Simulation summary

Tl2Cd2CuO6 [I4/mmm, #139] was studied in r2SCAN, where its volume of the unit cell equals 295.2 Å³ and its number of formula units Z equals 2. In3GaP4 [Cm, #8] was studied in PET-OMat-S (machine-learned potential), where its unit cell volume equals 400.0 Å³, its number of formula units Z equals 2 and its volume per atom equals 25.00 Å³. Sr2Rh3Mg [R-3m, #166] was studied in PET-OMat-S (machine-learned potential), where its unit cell volume (hexagonal axes, Z = 3) equals 370.9 Å³ and its volume per atom equals 20.61 Å³. TiNbN2 [I4_1/amd, #141] was studied in PET-OMAD-S (machine-learned potential), where its volume of the unit cell equals 159.0 Å³ and its number of atoms in the cell equals 16. Tl4Nd3BiS8 [R-3m, #166] was studied in r2SCAN+rVV10, where its volume of the conventional unit cell (hexagonal axes) equals 1317 Å³ and its number of atoms in the cell equals 48. Within r2SCAN, Ag5ZnAl2 [Pbam, #55] is found to have a unit-cell volume of 259.4 Å³ and a number of atoms in the cell of 16. CsSrPd3Sb3 [C2/m, #12] was studied in r2SCAN+rVV10, where its volume of the unit cell equals 850.6 Å³, its number of formula units Z equals 4 and its volume per atom equals 26.58 Å³. hexagonal K2SiF6 [P6_3mc, #186] was studied in r2SCAN, where its cell volume equals 247.9 Å³, its number of atoms in the cell equals 18 and its volume per atom equals 13.77 Å³.